Computed values

- monoclinic TaSe3(10-1)/hexagonal MnBi(10-11) interface: r2SCAN+rVV10 work per unit area to separate the interface into two free surfaces 1.01 J m⁻², d_min (film–substrate) 2.39 angstrom, ΔΦ (TaSe3 relative to MnBi) 1.72 eV
- rhombohedral Al2O3(01-12)/ε-ZnO2H2(101) interface, fit 2: r2SCAN+rVV10 work per unit area to separate the interface into two free surfaces 1.83 J m⁻², d_min (film–substrate) 1.87 angstrom, interface dipole barrier 0.896 eV
- monoclinic NbAs2(001)/cubic GeTe(110) interface: r2SCAN+rVV10 (remark: this method failed a lab check: work of separation) work per unit area to separate the interface into two free surfaces 1.84 J m⁻²
- P-3m1 Sb2Te(0001) on Pm-3m ScAl3(111): r2SCAN+rVV10 work per unit area to separate the interface into two free surfaces 0.87 J m⁻², d_min (film–substrate) 2.79 angstrom, ΔΦ (Sb2Te relative to ScAl3) 0.09 eV
- orthorhombic VB(001)/Cu3Au-type HfIr3(100) interface: r2SCAN+rVV10 work per unit area to separate the interface into two free surfaces 5.81 J m⁻², d_min (film–substrate) 2.08 angstrom, ΔΦ (VB relative to HfIr3) -1.09 eV
- face-centered cubic Au(111)/rhombohedral MoS2(0001) interface: r2SCAN+rVV10 (remark: this method failed a lab check: work of separation) work per unit area to separate the interface into two free surfaces 0.614 J m⁻²
- P6/mmm BaAg5(11-21) on C2/m Hf2Te(100): r2SCAN+rVV10 work per unit area to separate the interface into two free surfaces 1.48 J m⁻², d_min (film–substrate) 2.78 angstrom, ΔΦ (BaAg5 relative to Hf2Te) -0.78 eV
- Al(111)/TaN-terminated Ta2N(−12−11): r2SCAN+rVV10 (remark: this method failed its lab check) reversible work per unit area to separate the interface into two free surfaces 3.06 J m⁻², work of adhesion (capped at twice the metal surface energy) 2.06 J m⁻², Young–Dupré contact angle 0 °
- rhombohedral RhF3(01-12)/α-GaF3(01-12) interface: r2SCAN+rVV10 work per unit area to separate the interface into two free surfaces 2.17 J m⁻², d_min (film–substrate) 1.90 angstrom, interface dipole barrier -0.614 eV
- I41/amd HfSiO4(100) on Fm-3m K2PdCl6(111): r2SCAN+rVV10 work per unit area to separate the interface into two free surfaces 0.58 J m⁻², d_min (film–substrate) 2.63 angstrom, interface dipole barrier 1.20 eV
- hexagonal MoSe2(0001)/orthorhombic LiC(101) interface: r2SCAN+rVV10 work per unit area to separate the interface into two free surfaces 0.27 J m⁻², d_min (film–substrate) 2.98 angstrom, interface dipole barrier -0.05 eV
- P-3m1 Ge2Sb2Te5(0001) on F-43m BeSe(110): r2SCAN+rVV10 work per unit area to separate the interface into two free surfaces 0.243 J m⁻², d_min (film–substrate) 3.75 angstrom, interface dipole barrier -0.0525 eV
- cubic Ba2MgWO6(100)/orthorhombic Pb2OClF(010) interface: r2SCAN+rVV10 work per unit area to separate the interface into two free surfaces 0.500 J m⁻², d_min (film–substrate) 2.59 angstrom, interface dipole barrier 0.382 eV
- body-centered cubic Ta(110)/tetragonal AgAuF4(100) interface: r2SCAN+rVV10 (remark: this method failed a lab check: work of separation) work per unit area to separate the interface into two free surfaces 5.25 J m⁻²
- CrVO4-type InVO4(010)/hexagonal WSe2(0001) interface: r2SCAN+rVV10 work per unit area to separate the interface into two free surfaces 0.19 J m⁻², d_min (film–substrate) 3.12 angstrom, interface dipole barrier 0.37 eV
- P6/mmm NbB2(0001) on P63/mcm Hf5Ge3(0001): r2SCAN+rVV10 work per unit area to separate the interface into two free surfaces 4.80 J m⁻², d_min (film–substrate) 2.30 angstrom, ΔΦ (NbB2 relative to Hf5Ge3) 3.36 eV
- cubic HfN(100)/t-HfO2(001) interface: r2SCAN+rVV10 (remark: this method failed a lab check: work of separation) work per unit area to separate the interface into two free surfaces 1.92 J m⁻²
- orthorhombic Cu3Sn(001)/cubic HoTe(100) interface: r2SCAN+rVV10 work per unit area to separate the interface into two free surfaces 1.46 J m⁻², d_min (film–substrate) 2.87 angstrom, ΔΦ (Cu3Sn relative to HoTe) 1.31 eV
- orthorhombic Bi2O2S(110)/cubic GaAs(100) interface: r2SCAN+rVV10 work per unit area to separate the interface into two free surfaces 0.622 J m⁻², d_min (film–substrate) 1.87 angstrom
- monoclinic Bi2Se3O10(100)/t-ZrO2(001) interface: r2SCAN+rVV10 work per unit area to separate the interface into two free surfaces 0.77 J m⁻², d_min (film–substrate) 1.81 angstrom, interface dipole barrier 0.45 eV
- ferroelectric orthorhombic HfO2(100)/orthorhombic Ca3VN3(100) interface, fit 2: r2SCAN+rVV10 work per unit area to separate the interface into two free surfaces 1.82 J m⁻², d_min (film–substrate) 2.04 angstrom, interface dipole barrier 1.76 eV
- L12-ordered CuAu3(100)/rhombohedral LaCuO2(01-12) interface: r2SCAN+rVV10 (remark: this method failed a lab check: work of separation) work per unit area to separate the interface into two free surfaces 1.35 J m⁻²
- Cr(110)/SrVO3(110): r2SCAN+rVV10 (remark: the interface didn't stay intact) reversible work per unit area to separate the interface into two free surfaces 2.65 J m⁻², work of adhesion (capped at twice the metal surface energy) 2.65 J m⁻², Young–Dupré contact angle 99 °, separation between the metal and substrate slabs 1.23 angstrom
- Fe(110)/Mo2C(111): r2SCAN+rVV10 reversible work per unit area to separate the interface into two free surfaces 4.06 J m⁻², work of adhesion (capped at twice the metal surface energy) 4.06 J m⁻², Young–Dupré contact angle 64.6 °, separation between the metal and substrate slabs 1.48 angstrom
- bcc Cr(100)/chalcopyrite AgInTe2(001) interface: r2SCAN+rVV10 (remark: this method failed a lab check: work of separation) work per unit area to separate the interface into two free surfaces 1.95 J m⁻²
- cubic LaRh2(100)/tetragonal AlInP2(100) [zincblende (110)] interface: r2SCAN+rVV10 (remark: this method failed a lab check: work of separation) work per unit area to separate the interface into two free surfaces 2.49 J m⁻²
- Sn(100)/Ni2B(112): r2SCAN+rVV10 reversible work per unit area to separate the interface into two free surfaces 2.49 J m⁻², work of adhesion (capped at twice the metal surface energy) 1.19 J m⁻², Young–Dupré contact angle 0 °, separation between the metal and substrate slabs 1.62 angstrom
- hexagonal InN(0001)A/rhombohedral GeSb2Te4(0001) interface: r2SCAN+rVV10 work per unit area to separate the interface into two free surfaces 1.06 J m⁻², d_min (film–substrate) 2.03 angstrom
- I-42d ZnGeP2(110) on I-42d ZnGeAs2(110): r2SCAN+rVV10 reversible work per unit area to separate the interface into two free surfaces 1.84 J m⁻², closest approach of atoms across the junction 2.34 angstrom, interface dipole potential step 0.13 eV
- hexagonal MoTe2(0001)/cubic CdTe(110) interface, fit 3: r2SCAN+rVV10 work per unit area to separate the interface into two free surfaces 0.200 J m⁻², d_min (film–substrate) 3.63 angstrom, interface dipole barrier -0.00437 eV
- rhombohedral NaRhO2(10-14)/cubic SiC2N4(100) interface: r2SCAN+rVV10 work per unit area to separate the interface into two free surfaces 0.258 J m⁻², d_min (film–substrate) 2.01 angstrom, interface dipole barrier -0.380 eV
- I4/mmm TiGa3(001) on F-43m ZnS(100): r2SCAN+rVV10 (remark: this method failed a lab check: work of separation) work per unit area to separate the interface into two free surfaces 1.76 J m⁻²